Calculated properties

LiNaS (space group P4/nmm) / HSE06 / unit-cell volume (6 atoms) 104.7 Å³
MgMo2Rh3 (space group P4/mmm) / MS-B86bl / unit-cell volume (6 atoms) 87.94 Å³